Computed values

In the lab, CeCu2In (Fm-3m) shows an ordered moment of 0.1 μB (for Ce). When CeCu2In [Fm-3m] is calculated with DFT-r2SCAN (remark: the magnetic order is undecided), the maximum local magnetic moment is 0.79 Bohr magnetons, the magnetisation μ<sub>0M</sub> is 0.13 T, the magnitude of the spin polarization at the Fermi level is 63 % and the energy of the lowest non-ferromagnetic order relative to the ferromagnetic state is 0.0 meV per magnetic atom.
When Mn2MoO6 [Cm] is calculated with r²SCAN+U, the maximum local magnetic moment is 3.32 Bohr magnetons, the magnetisation μ<sub>0M</sub> is 0.77 T and the energy of the lowest non-ferromagnetic order relative to the ferromagnetic state is 13 meV per magnetic atom.
When TaMnPt6 [P4/mmm] is calculated with DFT-r2SCAN, the maximum local magnetic moment is 4.25 Bohr magnetons, the magnetisation μ<sub>0M</sub> is 0.47 T, the magnitude of the spin polarization at the Fermi level is 7 % and the energy of the lowest non-ferromagnetic order relative to the ferromagnetic state is 5 meV per magnetic atom.
We ran r²SCAN+rVV10 on Mo2SiO7 [P4/mbm] and found that its maximum local magnetic moment is 0.51 Bohr magnetons, its magnetisation μ<sub>0M</sub> is 0.20 T, its magnitude of the spin polarization at the Fermi level is 97 % and its energy of the lowest non-ferromagnetic order relative to the ferromagnetic state is 5 meV per magnetic atom.